{"formula": "TlGeVI6", "sg": "P312, No. 149", "xc": "r2SCAN+U+rVV10", "highest nuclear quadrupole resonance frequency of vanadium [MHz]": 0.005, "electric field gradient Vzz at I [×10²¹ V/m²]": -36.7, "asymmetry parameter η of the I EFG tensor": 0.74, "I NQCC (absolute value) [MHz]": 610}